orthorhombic CsRb3Rh2Sb4 in Amm2, #38 | PBEsol+DMFT | Sommerfeld coefficient γ 11.44 mJ/(mol K²)
orthorhombic BaSr2Ga2Sn2 in Immm, #71 | r²SCAN | E_above_hull 0.0 meV per atom | crystal binding energy relative to isolated atoms 3.28 eV atom⁻¹ | density of states at the Fermi energy 0.28 per eV per atom | bare electronic specific heat coefficient γ 4.55 mJ/(mol K²) | D_calc 5.07 g/cc | energy of formation including the spin-orbit interaction -0.735 eV atom⁻¹
Ti2AlC MAX phase in P63/mmc, #194, -1% uniaxial strain parallel to [0001] | PBEsol+DMFT | Sommerfeld coefficient γ 3.372 mJ/(mol K²); vs expt.: unstrained Ti2AlC (MAX phase, P63/mmc): Sommerfeld coefficient 4.6 mJ/(mol K²) (low-temperature heat capacity)
tetragonal FeCd3In8Sn4As16 in I-4m2, #119 | a learned potential, harmonic, on a structure that the potential relaxed and DFT didn't | upper-to-lower edge frequency ratio of the lowest phonon band gap (machine-learning potential, 1 if no gap) 1.05 | zero-point vibrational energy (ZPVE) from a machine-learning interatomic potential 28.1 meV per atom | S_vib (298 K, MLIP) 1210 J/(mol K)
(ZnO)0.705(SnO2)0.259(Al2O3)0.036 glass | r²SCAN+rVV10 (remark: a learned potential made the glass) | phonon contribution to the entropy at 300 K 2.60 k_B per atom | E_ZPE 63.2 meV per atom
Ta3C2 in R-3m | r²SCAN | E_above_hull 3 meV per atom | crystal binding energy relative to isolated atoms 8.53 eV atom⁻¹ | density of states at the Fermi energy 0.24 per eV per atom | bare electronic specific heat coefficient γ 2.90 mJ/(mol K²) | D_calc 14.81 g/cc | energy of formation including the spin-orbit interaction -0.710 eV atom⁻¹
rhombohedral Rh2CuAl4 in R-3m, #166 | PBEsol+DMFT | Sommerfeld coefficient γ 4.837 mJ/(mol K²)
rhombohedral Y8Ge3Te5 in R-3m, #166 | r²SCAN+rVV10 | E_above_hull 0.0 meV per atom | crystal binding energy relative to isolated atoms 5.22 eV atom⁻¹ | density of states at the Fermi energy 0.26 per eV per atom | bare electronic specific heat coefficient γ 9.8 mJ/(mol K²) | D_calc 5.85 g/cc | energy of formation including the spin-orbit interaction -1.497 eV atom⁻¹